Computed values

Pm-3m Ni3Ge(100) deposited on Cmc21 Ca3Ti2O7(100) by r²SCAN+rVV10 => shortest distance across 1.92 Å, interface dipole 2.98 eV
Fm-3m Al(100) on Pmn21 AgCu2PS4(110), fit 3 by r²SCAN+rVV10 => shortest distance across 2.37 Å, interface dipole -0.281 eV
I4/mmm NbGa3(001) deposited on P-421m BaTe3(001) by r²SCAN+rVV10 => shortest distance across 2.63 Å, interface dipole -0.603 eV
I41/amd Zr9S2(101) deposited on P3221 SiO2(10-10) by r²SCAN+rVV10 => shortest distance across 2.14 Å, interface dipole -3.14 eV
I4/mmm VNi3(101) deposited on C2/m BiS2(10-1) by r²SCAN+rVV10 => shortest distance across 2.12 Å
Pm-3m SrHg(110) deposited on Pmc21 AlGaN2(100) [wurtzite (11-20)] by r²SCAN+rVV10 => shortest distance across 2.52 Å, interface dipole -1.25 eV
Cmcm YGe(111) deposited on Fd-3m Si(110) by r²SCAN+rVV10 => shortest distance across 2.47 Å, interface dipole -1.39 eV
Fm-3m YSe(100) deposited on P-3m1 Nd2O2S(0001) by r²SCAN+rVV10 => shortest distance across 2.18 Å, interface dipole 0.45 eV
P63/mmc Ti(10-10) deposited on Pnma BaCl2(101) by r²SCAN+rVV10 => shortest distance across 2.51 Å, interface dipole 0.258 eV
P63/mmc C(0001) deposited on C2/c Ta2O5(100) by r²SCAN+rVV10 => shortest distance across 2.83 Å, interface dipole -0.414 eV
I-42d ZnSnP2(100) deposited on F-43m InP(100), coincidence cell 2 by r²SCAN+rVV10 => shortest distance across 2.37 Å
P-4m2 AlInP2(001) [zincblende (100)] deposited on I-42d ZnSiAs2(100), coincidence cell 4 by r²SCAN+rVV10 => shortest distance across 2.32 Å, interface dipole 0.38 eV